First-principles data

| Formula | Space group | System | Method | Remark | Result |
|---|---|---|---|---|---|
| Zr2N2Te | P63/mmc | -1% isotropic strain within the (0001) plane | DFT (PBEsol) | - | density of states within about 0.2 eV of the Fermi level 0.123 states/eV per atom; energy relative to the unstrained cell 3.157 meV/atom; mean in-plane stress, positive in tension -3.214 GPa |
| BaAsF | Cmcm | (001) plane strained biaxially by +2%, remaining dimensions unchanged | hybrid DFT (HSE06) | doubtful | density of states within about 0.2 eV of the Fermi level 0.162 states/eV per atom |
| NbCo3NiAg | R3m | at 2 GPa | hybrid DFT (HSE06) | - | density of states within about 0.2 eV of the Fermi level 0.411 states/eV per atom; spin polarisation near the Fermi level -29.79 %; largest spin moment on one atom 2.047 μB |
| hcp copper | P63/mmc | +4.5% isotropic strain within the (0001) plane | WC | - | density of states within about 0.2 eV of the Fermi level 0.323 states/eV per atom; mean Fermi velocity 9.467 10⁵ m/s |